Pt9Sb2Sc (P4/mmm) was studied in r2SCAN, where its energy of formation equals -0.47 eV per atom. Cd2Sb2O7 (Imma) was studied in r2SCAN, where its energy of formation equals -1.54 eV per atom. Within r2SCAN, B2Eu3S6 (C2/c) is found to have an energy of formation of -1.58 eV per atom. Within LDA, Hf2S2Se3Te3Zr2 (Pm) is found to have an energy of formation of -1.29 eV per atom. Within HSE06, CaMo6O12 (I4/m) is found to have an energy of formation of -2.03 eV per atom. SrGa2S4 (I422) was studied in LDA, where its energy of formation equals -1.26 eV per atom. Within r2SCAN, Sr2TiGeO6 (I41/amd) is found to have an energy of formation of -2.97 eV per atom. C6H8Br4Hg2N2 (P-1) was studied in r²SCAN+D3(BJ), where its energy of formation equals -0.28 eV per atom. Within r2SCAN, strontium orthotellurate (Sr3TeO6) (P-1) is found to have an energy of formation of -2.56 eV per atom. LaPbSOCl (Pm) was studied in HSE06, where its energy of formation equals -2.01 eV per atom. Within r2SCAN, CInTi6 (R-3) is found to have an energy of formation of -0.32 eV per atom. bismuth selenobromide (BiSeBr) (P21/m) was studied in rev-vdW-DF2, where its energy of formation equals -0.67 eV per atom.